Calculated properties

With r²SCAN, we obtain for CaCd$_{3}$O$_{4}$ [No. 65] a unit cell volume (16 atoms) of 210.7 Å³ and a volume per atom of 13.17 Å³.
With LDA, we obtain for NaTiSe4 [P21/c] a volume of the unit cell of 1093 Å³ and a number of atoms in the cell of 48.
Calculations on CuGaTeS [No. 9] with HSE06 yield a conventional cell volume of 367.2 Å³ and a number of atoms in the cell of 16.
With r²SCAN, we obtain for La3ThN4 [Cmmm] a unit-cell volume (Z = 2) of 291.7 Å³.
With PBEsol, we obtain for PtNiCu2 [R3m] a conventional cell volume (hexagonal axes) of 146.8 Å³, a number of formula units Z of 3 and a volume per atom of 12.24 Å³.
Calculations on Co3PdPtNi3 [Fmmm] with MACE-MPA-0 (machine-learned potential) yield a unit-cell volume (64 atoms) of 784.4 Å³.
With LDA, we obtain for NaBaZrNbO$_{6}$ [No. 216] a unit cell volume (Z = 4) of 530.0 Å³.
With AM05, we obtain for Cd$_{3}$HgSe$_{3}$Te [No. 8] a unit cell volume of 483.7 Å³ and a number of atoms in the cell of 16.
Calculations on Ti$_{4}$Al$_{2}$CN [No. 164] with PBE yield a conventional cell volume of 108.8 Å³ and a number of formula units Z of 1.
Calculations on CaCu5-type LaNi5 [P6/mmm] with revPBE yield a conventional cell volume (Z = 1) of 88.20 Å³.
With PBE, we obtain for DyMn$_{9}$Ge$_{2}$ [No. 141] a volume of the unit cell of 627.8 Å³ and a number of formula units Z of 4.
With PBEsol, we obtain for FrInO$_{2}$ [No. 122] a volume of the conventional unit cell of 340.5 Å³ and a number of atoms in the cell of 16.
With SevenNet-0 (machine-learned potential), we obtain for MgGa2S4 [R3m] a unit cell volume (hexagonal axes) of 832.2 Å³, a number of formula units Z of 6 and a volume per atom of 19.81 Å³.
With r2SCAN+rVV10, we obtain for Rb$_{2}$CuCl$_{4}$ [No. 64] a unit cell volume of 770.6 Å³ and a number of atoms in the cell of 28.
Calculations on B19 WIr [Pmma] with r²SCAN yield a unit-cell volume of 59.49 Å³, a number of atoms in the cell of 4 and a volume per atom of 14.87 Å³.
With r²SCAN, we obtain for CaMg$_{3}$Se$_{4}$ [No. 164] a cell volume V (8 atoms) of 174.6 Å³.